DFT results

Task: estimate the r²SCAN result for GdMg [P4/mmm].
Answer: plasma energy 2.38 eV, √⟨v_F²⟩ 2.99 ×10⁵ m/s, resistivity–mean free path product (ρλ) 27.5 ×10⁻¹⁶ Ω m², plasma frequency along the direction where it is lowest 2.32 eV, ωp,max 2.41 eV and resistivity–mean free path product along the best axis 26.5 ×10⁻¹⁶ Ω m²

Task: estimate the vdW-DF3-opt2 result for Y4N3 [R-3m].
Answer: formation energy -1.67 eV/atom

Task: estimate the HSE06 result for SnLi7 [P-1].
Answer: volume 18.8 A^3/atom

Q: What does r2SCAN with spin–orbit coupling give for Pt14MnCr [P4/mmm]?
A: The orbital moment μL of Cr for spins parallel to the c axis is 0.088 μ_B and the Cr orbital moment for magnetization along [110] is 0.111 μ_B.

Q: What does r2SCAN with HSE06 band edges give for a Se-on-S antisite defect in Cu3PSe3S [Cm] (in the growth environment that most promotes this defect)?
A: The midgap formation energy is -0.04 eV.

Q: What does r2SCAN+rVV10 give for Ba2GaBi5 [I4mm]?
A: The 5p orbital population per Ba atom (occupied states) is 6.0, the centroid of the occupied Ba 5p PDOS (EF = 0) is -14.09 eV, the 4s orbital population per Ga atom (occupied states) is 1.7, the centroid of the occupied Ga 4s PDOS (EF = 0) is -5.12 eV, the 4p orbital population per Ga atom (occupied states) is 1.9 and the 6s orbital population per Bi atom (occupied states) is 1.9.

Task: estimate the r2SCAN+rVV10 result for Ac2PrCs3Se6 [C2/m].
Answer: nearest-neighbour Pr–Se distance 3.02 Å, nearest-neighbour Ac–Se distance 3.12 Å and nearest-neighbour Cs–Se distance 3.61 Å

Task: estimate the HSE06 result for vanadium dioxyfluoride [Cc].
Answer: high-frequency dielectric constant 4.34, index of refraction (n) 2.08, birefringence magnitude 0.418, reflectivity below the band gap 0.124 and electronic polarizability 6.14 Å³ per formula unit

Q: What does r2SCAN+rVV10 give for Bi2Eu3S4F4 [I4/mmm]?
A: The D(EF) with spin-orbit interaction is 1.27 per eV per atom.

Q: What does r2SCAN+U give for CoAm2S2O14Te2 [P-1]?
A: The me* is 32.00 m₀.

Task: estimate the r²SCAN result for Dy3BeCrS7 [P63] (at 300 K).
Answer: median mean free path (MFP) of heat-conducting phonons 44 nm, median group velocity of heat-carrying phonons 2.4 km/s and median τph (heat carriers) 14 ps

Task: estimate the PBEsol result for Re9CN2 [P-62m].
Answer: formation energy -0.13 eV/atom

Q: What does r2SCAN+rVV10 give for GaHfCu2 [Fm-3m]?
A: The calculated energy gap is 0.00 eV.

Q: What does r2SCAN+rVV10 with HSE06 band edges give for the α-BaCu2Se2 (001)/cubic indium arsenide (110) heterointerface?
A: The VBO (BaCu2Se2 relative to InAs) is 0.01 eV and the CBO (BaCu2Se2 relative to InAs) is 1.41 eV.

Task: estimate the r2SCAN+rVV10 result for La4Sr2Sb3N2 [I4/mmm].
Answer: DOS at EF 0.26 per eV per atom

Q: What does GW (G0W0@r2SCAN) give for Cs2U2O7 [C2/m]?
A: The VBM quasiparticle weight Z is 0.73 and the renormalisation factor Z at the conduction-band minimum is 0.70.